DFT results

Crystal	Symmetry	Method	Remark	M_tot per f.u. [Bohr magnetons]
monoclinic Ag4Ni7	C2/m	PBEsol	another spin order may be lower	3.26
orthorhombic Fe3Sr2O3S2	Pbam	HSE06	other calculations of this phase find no net moment	12.0
Ta4AlGe	I422	r2SCAN	-	0.00
hexagonal TaMgN2	P6_3/mmc	r2SCAN	-	0.00
BaVIr5P2	P4/mmm	r2SCAN	-	0.00
orthorhombic AlFeLa2O6	Pmmm	rev-vdW-DF2	another spin order may be lower	2.03
hexagonal HfTi2SrO6	P-6m2	PBEsol	another spin order may be lower	1.75
trigonal Sc20Cs9S32	P-3m1	r²SCAN+rVV10	-	0.00
orthorhombic AgCrK4Sb2	Pmma	r2SCAN	-	0.00
rhombohedral Sc7CoBr12	R-3	r²SCAN+rVV10	-	0.00
orthorhombic IrMo2B6	Cmcm	r2SCAN	-	0.00
delafossite CuInO2	R-3m	HSE06	-	0.00
tetragonal Au3Nb	I4/mmm	r2SCAN	-	0.00
tetragonal Ga2Ti2Y	I4/mmm	PBEsol	other calculations of this phase find no net moment	1.32
BaPdPuS3	P21/m	r2SCAN	-	0.00
orthorhombic CoAlRu	Pmm2	PBEsol	not the ground state	0.62
triclinic RuLi2RbCl8	P-1	r²SCAN+rVV10	-	0.00
rhombohedral Cr2AgS4	R3m	r2SCAN	the magnetic order is undecided	5.01
cubic PtBiBr	F-43m	r²SCAN+rVV10	-	0.00
rhombohedral SeIBr	R3	r²SCAN+D4	-	0.00
tetragonal Ni3La2Sb4	P-4m2	r2SCAN	-	0.00
rhombohedral Cu4NaAs2	R-3m	r²SCAN+rVV10	-	0.00
zincblende beryllium sulphide	F-43m	r²SCAN+rVV10	-	0.00
trigonal Zr3NaTe6	P-31m	r²SCAN+rVV10	-	0.00
triclinic Mn2O5Te	P-1	r²SCAN+U+rVV10	-	0.00
monoclinic BiLaO4	C2/c	r2SCAN	-	0.00
cubic Ga12PtY4	Im-3m	r2SCAN	-	0.00
hexagonal Bi2Sm3Te3	P6_3/mcm	PBE	4f moments left out	0.00
CuFeBr2I2	C2	PBEsol+SOC	-	0.00
CaBe8N6	C2/m	r2SCAN	-	0.00
monoclinic La2N2S	C2/m	r2SCAN	-	0.00
rhombohedral FeGeF6	R-3	LDA+U	another spin order may be lower	4.0